Simulation summary

We ran r2SCAN+U on RbFeSbF6 in No. 1 and found that its magnetization M is 0.44 μB per atom.
We ran rMS-RPBEl on Ti4MoSi3 in No. 65 (at 6 GPa) and found that its density of states N(E) averaged over approximately EF ± 0.2 eV is 0.815 states/eV per atom.